Computed values

Formula & Theory & Highest electromechanical coupling k² in the thickness-shear mode [%] & Largest thin-film piezoelectric coefficient e$_{31}$,f [C/m2] & Energy-harvesting figure of merit FOM_max [GPa] \\
\hline
kilchoanite (Ca$_{3}$Si$_{2}$O$_{7}$) & r2SCAN & 3.0 & 0.37 & 1.7 \\